{"compound": "Cr2TiO4", "space_group": "I4_1/amd, #141", "system": "at 600 K", "method": "r2SCAN+U", "phonon frequency at 50% of cumulative κ_lat (grain size 100 nm) [1/cm]": 102, "phonon frequency at 90% of cumulative κ_lat (grain size 100 nm) [1/cm]": 341}
{"compound": "CuMnCr4Se8", "space_group": "F-43m, #216", "system": "at 300 K", "method": "r²SCAN", "phonon frequency at 50% of cumulative κ_lat (grain size 100 nm) [1/cm]": 57, "phonon frequency at 90% of cumulative κ_lat (grain size 100 nm) [1/cm]": 120}
{"compound": "Sr2MnSn2O8", "space_group": "C2/m", "system": "at 300 K", "method": "r2SCAN+U", "phonon frequency at 50% of cumulative κ_lat (grain size 100 nm) [1/cm]": 75, "phonon frequency at 90% of cumulative κ_lat (grain size 100 nm) [1/cm]": 181}
{"compound": "KPt2S3", "space_group": "R-3m, #166", "system": "at 600 K", "method": "r²SCAN", "phonon frequency at 50% of cumulative κ_lat (grain size 100 nm) [1/cm]": 42, "phonon frequency at 90% of cumulative κ_lat (grain size 100 nm) [1/cm]": 171}
{"compound": "La3BS6", "space_group": "Cmc2_1, #36", "system": "at 300 K", "method": "r²SCAN", "phonon frequency at 50% of cumulative κ_lat (grain size 100 nm) [1/cm]": 43, "phonon frequency at 90% of cumulative κ_lat (grain size 100 nm) [1/cm]": 150}
{"compound": "Rb3PS4 (rubidium tetrathiophosphate)", "space_group": "Pnma, #62", "system": "at 300 K", "method": "r2SCAN+rVV10", "phonon frequency at 50% of cumulative κ_lat (grain size 100 nm) [1/cm]": 33, "phonon frequency at 90% of cumulative κ_lat (grain size 100 nm) [1/cm]": 86}
{"compound": "InHf2(PO4)3", "space_group": "R-3c, #167", "system": "at 300 K", "method": "r²SCAN", "phonon frequency at 50% of cumulative κ_lat (grain size 100 nm) [1/cm]": 100, "phonon frequency at 90% of cumulative κ_lat (grain size 100 nm) [1/cm]": 330}
{"compound": "KCrO2", "space_group": "R-3m", "system": "at 300 K", "method": "r2SCAN+U", "phonon frequency at 50% of cumulative κ_lat (grain size 100 nm) [1/cm]": 170, "phonon frequency at 90% of cumulative κ_lat (grain size 100 nm) [1/cm]": 302}
{"compound": "BaAu2SiS4", "space_group": "I222, #23", "system": "at 600 K", "method": "r2SCAN+rVV10", "phonon frequency at 50% of cumulative κ_lat (grain size 100 nm) [1/cm]": 34, "phonon frequency at 90% of cumulative κ_lat (grain size 100 nm) [1/cm]": 78}
{"compound": "NaPr2OsO6", "space_group": "P2_1/c, #14", "system": "at 600 K", "method": "r²SCAN", "phonon frequency at 50% of cumulative κ_lat (grain size 100 nm) [1/cm]": 57, "phonon frequency at 90% of cumulative κ_lat (grain size 100 nm) [1/cm]": 154}
{"compound": "CaAgAs", "space_group": "Pnma", "system": "at 300 K", "method": "r²SCAN", "phonon frequency at 50% of cumulative κ_lat (grain size 100 nm) [1/cm]": 43, "phonon frequency at 90% of cumulative κ_lat (grain size 100 nm) [1/cm]": 172}
{"compound": "RbNdS2", "space_group": "R-3m", "system": "at 600 K", "method": "r2SCAN+rVV10", "phonon frequency at 50% of cumulative κ_lat (grain size 100 nm) [1/cm]": 58, "phonon frequency at 90% of cumulative κ_lat (grain size 100 nm) [1/cm]": 115}
{"compound": "Pb2O3", "space_group": "R-3", "system": "at 600 K", "method": "r2SCAN+rVV10", "phonon frequency at 50% of cumulative κ_lat (grain size 100 nm) [1/cm]": 41, "phonon frequency at 90% of cumulative κ_lat (grain size 100 nm) [1/cm]": 215}
{"compound": "CaFeP2O7", "space_group": "P-1, #2", "system": "at 300 K", "method": "r2SCAN+U", "phonon frequency at 50% of cumulative κ_lat (grain size 100 nm) [1/cm]": 117, "phonon frequency at 90% of cumulative κ_lat (grain size 100 nm) [1/cm]": 369}
{"compound": "Ca2ZnBiN", "space_group": "P4/mmm", "system": "at 300 K", "method": "r²SCAN", "phonon frequency at 50% of cumulative κ_lat (grain size 100 nm) [1/cm]": 67, "phonon frequency at 90% of cumulative κ_lat (grain size 100 nm) [1/cm]": 209}
{"compound": "CdIn4P4S", "space_group": "R3m", "system": "at 300 K", "method": "r2SCAN+rVV10", "phonon frequency at 50% of cumulative κ_lat (grain size 100 nm) [1/cm]": 66, "phonon frequency at 90% of cumulative κ_lat (grain size 100 nm) [1/cm]": 122}
{"compound": "NaLi3Si6", "space_group": "Pnma, #62", "system": "at 600 K", "method": "r²SCAN", "phonon frequency at 50% of cumulative κ_lat (grain size 100 nm) [1/cm]": 75, "phonon frequency at 90% of cumulative κ_lat (grain size 100 nm) [1/cm]": 175}
{"compound": "KEr(SO4)2", "space_group": "P21/c", "system": "at 300 K", "method": "r²SCAN", "phonon frequency at 50% of cumulative κ_lat (grain size 100 nm) [1/cm]": 48, "phonon frequency at 90% of cumulative κ_lat (grain size 100 nm) [1/cm]": 202}
{"compound": "Ca5V3O12F (calcium fluorovanadate)", "space_group": "P-1, #2", "system": "at 300 K", "method": "r²SCAN", "phonon frequency at 50% of cumulative κ_lat (grain size 100 nm) [1/cm]": 82, "phonon frequency at 90% of cumulative κ_lat (grain size 100 nm) [1/cm]": 315}
{"compound": "LaAs2P3", "space_group": "P21/m", "system": "at 300 K", "method": "r²SCAN", "phonon frequency at 50% of cumulative κ_lat (grain size 100 nm) [1/cm]": 66, "phonon frequency at 90% of cumulative κ_lat (grain size 100 nm) [1/cm]": 215}
{"compound": "W3MoTe2Se6", "space_group": "P-6m2, #187", "system": "at 600 K", "method": "r2SCAN+rVV10", "phonon frequency at 50% of cumulative κ_lat (grain size 100 nm) [1/cm]": 76, "phonon frequency at 90% of cumulative κ_lat (grain size 100 nm) [1/cm]": 120}
{"compound": "Sm2SiO4Te", "space_group": "Pbcm, #57", "system": "at 600 K", "method": "r²SCAN", "phonon frequency at 50% of cumulative κ_lat (grain size 100 nm) [1/cm]": 65, "phonon frequency at 90% of cumulative κ_lat (grain size 100 nm) [1/cm]": 291}
{"compound": "gadolinite (Y2Be2FeSi2O10)", "system": "at 600 K", "method": "r2SCAN+U", "phonon frequency at 50% of cumulative κ_lat (grain size 100 nm) [1/cm]": 92, "phonon frequency at 90% of cumulative κ_lat (grain size 100 nm) [1/cm]": 458}
{"compound": "Fe2PdO5", "space_group": "C2/c", "system": "at 300 K", "method": "r2SCAN+U", "phonon frequency at 50% of cumulative κ_lat (grain size 100 nm) [1/cm]": 97, "phonon frequency at 90% of cumulative κ_lat (grain size 100 nm) [1/cm]": 240}
{"compound": "Co3S4", "space_group": "Fd-3m", "system": "at 600 K", "method": "r²SCAN", "phonon frequency at 50% of cumulative κ_lat (grain size 100 nm) [1/cm]": 102, "phonon frequency at 90% of cumulative κ_lat (grain size 100 nm) [1/cm]": 235}
{"compound": "K2PbO3 (potassium plumbate)", "space_group": "P6_3/mcm, #193", "system": "at 300 K", "method": "r²SCAN", "phonon frequency at 50% of cumulative κ_lat (grain size 100 nm) [1/cm]": 61, "phonon frequency at 90% of cumulative κ_lat (grain size 100 nm) [1/cm]": 161}
{"compound": "Rb4CaBr6", "space_group": "R-3c", "system": "at 300 K", "method": "r2SCAN+rVV10", "phonon frequency at 50% of cumulative κ_lat (grain size 100 nm) [1/cm]": 28, "phonon frequency at 90% of cumulative κ_lat (grain size 100 nm) [1/cm]": 81}
{"compound": "ZnAlBS4", "space_group": "I-4", "system": "at 300 K", "method": "r²SCAN", "phonon frequency at 50% of cumulative κ_lat (grain size 100 nm) [1/cm]": 74, "phonon frequency at 90% of cumulative κ_lat (grain size 100 nm) [1/cm]": 152}
{"compound": "Ba6Te3SeS2", "space_group": "C2/m, #12", "system": "at 300 K", "method": "r2SCAN+rVV10", "phonon frequency at 50% of cumulative κ_lat (grain size 100 nm) [1/cm]": 47, "phonon frequency at 90% of cumulative κ_lat (grain size 100 nm) [1/cm]": 85}
{"compound": "Rb2K2BeAs2", "space_group": "R-3m, #166", "system": "at 300 K", "method": "r2SCAN+rVV10", "phonon frequency at 50% of cumulative κ_lat (grain size 100 nm) [1/cm]": 37, "phonon frequency at 90% of cumulative κ_lat (grain size 100 nm) [1/cm]": 80}
{"compound": "BiMnIrO6", "space_group": "P4_2nm, #102", "system": "at 600 K", "method": "r2SCAN+U", "phonon frequency at 50% of cumulative κ_lat (grain size 100 nm) [1/cm]": 73, "phonon frequency at 90% of cumulative κ_lat (grain size 100 nm) [1/cm]": 287}
{"compound": "LiFeSe4O10", "space_group": "Pnc2", "system": "at 300 K", "method": "r2SCAN+U", "phonon frequency at 50% of cumulative κ_lat (grain size 100 nm) [1/cm]": 51, "phonon frequency at 90% of cumulative κ_lat (grain size 100 nm) [1/cm]": 147}